First-principles data

According to HSE06, MnAmTeO6 in C2/c has a theoretical band gap of 2.50 eV.

According to HSE12s, Pb3CGe2 in No. 119 has a theoretical band gap of 0.00 eV.

According to r2SCAN+D3(BJ), Ba2CaRuO6 in Fm-3m (remark: not the ground state) has a theoretical band gap of 0.00 eV.

According to HSE06, PbRbBr2Cl in No. 140 has a theoretical band gap of 2.82 eV.